We ran PBEsol on Ta2WRu (P4/mmm) and found that its cell volume V (4 atoms) is 64.02 Å³.

We ran vdW-DF3-opt2 on CsCl-type SrTe and found that its unit cell volume (Z = 1) is 65.90 Å³.

When TiW6Al (R-3m) is calculated with LDA, the cell volume (hexagonal axes) is 364.7 Å³ and the number of atoms in the cell is 24.

When Hg3CdSSe3 (R3m) is calculated with PBEsol, the cell volume V (hexagonal axes) is 529.2 Å³ and the number of atoms in the cell is 24.

We ran PBE0+SOC on Be2Zn3S4Se (I-4m2) and found that its volume of the conventional unit cell (20 atoms) is 362.6 Å³ and its volume per atom is 18.13 Å³.

We ran r2SCAN0 on RbKZnGe (Amm2) and found that its cell volume V (16 atoms) is 526.8 Å³.

We ran LDA on Pt4SeS3 (I-42m) and found that its unit cell volume is 297.5 Å³ and its number of formula units Z is 2.

When SnBiSe3 (P21/m) is calculated with rev-vdW-DF2, the unit cell volume (Z = 2) is 274.9 Å³.

We ran PBEsol on Sc3InBN5 (I4mm) and found that its volume of the conventional unit cell (20 atoms) is 219.7 Å³.

When HfPtS2Se2 (Cm) is calculated with rev-vdW-DF2, the unit cell volume (12 atoms) is 261.1 Å³.

We ran SevenNet-0 (machine-learned potential) on Cd2Fe3Si (R-3m) and found that its unit-cell volume (hexagonal axes, Z = 3) is 261.6 Å³.

When NaTlSb2Te4 (C2/m) is calculated with PBE+D3, the cell volume is 523.5 Å³ and the number of formula units Z is 2.